DFT results

Na3O4V (I-42m) by r2SCAN -> cell volume 234.2 Å³, number of formula units Z 2
BeTe3Zn2 (Imm2) by optPBE-vdW -> conventional cell volume (Z = 2) 329.7 Å³, volume per atom 27.48 Å³
GdPd (Cmcm) by RPBE -> cell volume V (8 atoms) 192.6 Å³, volume per atom 24.08 Å³
MnRh6Ru (P4/mmm) by r2SCAN -> unit-cell volume 109.7 Å³, number of formula units Z 1, volume per atom 13.71 Å³
AlCuNi (P3m1) by PBE -> unit cell volume 37.72 Å³, number of formula units Z 1
Ga2In2N3Sb (R3m) by r2SCAN+SOC -> volume of the unit cell (hexagonal axes, Z = 3) 413.9 Å³
double perovskite Ba2NbO6Y by PBE -> volume of the unit cell (Z = 4) 615.8 Å³, volume per atom 15.40 Å³
O7V3 (C2) by r2SCAN -> volume of the conventional unit cell 1388 Å³, number of atoms in the cell 120
MgSc2In (C2/m) by r2SCAN -> volume of the conventional unit cell 179.5 Å³, number of formula units Z 2
SrCd2InSn (Fmm2) by rMS-RPBEl -> volume of the unit cell 562.9 Å³, number of atoms in the cell 20, volume per atom 28.14 Å³
Fe3Mo (Pm-3n) by MS-B86bl (remark: doubtful) -> conventional cell volume (8 atoms) 99.96 Å³, volume per atom 12.49 Å³
Cl3Mg2PSn (P4/mmm) by SevenNet-l3i5 (machine-learned potential) -> unit cell volume 159.5 Å³, number of atoms in the cell 7
GdBeSi (I41md) by r2SCAN -> cell volume V (Z = 4) 214.6 Å³
RhPd14Zn (Amm2) by r2SCAN -> unit cell volume 474.2 Å³, number of formula units Z 2, volume per atom 14.82 Å³
ScPo (P63/mmc) by PET-MAD-S 1.6 (machine-learned potential) -> unit cell volume 113.2 Å³, number of atoms in the cell 4
CaClI5RbV (P1) by r2SCAN -> cell volume V 377.0 Å³, number of formula units Z 1